{"formula": "HgBaO₂", "sg": "R-3m", "xc": "r2SCAN meta-GGA", "shear modulus [GPa]": 11, "Young's modulus [GPa]": 30}
{"formula": "TaRu₂Si", "sg": "I4/mmm", "xc": "DFT (PBE)", "shear modulus [GPa]": 80, "Young's modulus [GPa]": 216}
{"formula": "RuU₂C₂", "sg": "I4/mmm", "xc": "r2SCAN meta-GGA", "shear modulus [GPa]": 46, "Young's modulus [GPa]": 127}
{"formula": "RhOsTh₃Sb₃", "sg": "P3m1", "xc": "r2SCAN meta-GGA", "shear modulus [GPa]": 43, "Young's modulus [GPa]": 111}
{"formula": "Hg₄NaAs₃", "sg": "R-3m", "xc": "r2SCAN meta-GGA", "shear modulus [GPa]": 15, "Young's modulus [GPa]": 41}
{"formula": "perovskite HfCaS₃", "xc": "r2SCAN meta-GGA", "shear modulus [GPa]": 45, "Young's modulus [GPa]": 113}
{"formula": "AlPbF₅", "sg": "P4/nmm", "xc": "r2SCAN+rVV10", "shear modulus [GPa]": 46, "Young's modulus [GPa]": 119}
{"formula": "HfYCaB₆", "sg": "P6mm", "xc": "r2SCAN meta-GGA", "shear modulus [GPa]": 163.4, "Young's modulus [GPa]": 373}